{"compound": "W2AlInO8", "space_group": "P-3m1", "method": "SOGGA11", "unit cell volume (12 atoms) [Å³]": 241.5, "volume per atom [Å³]": 20.13}
{"compound": "ordered CdS0.5Se0.5", "space_group": "No. 160", "method": "r²SCAN", "cell volume V (hexagonal axes, 12 atoms) [Å³]": 325.7}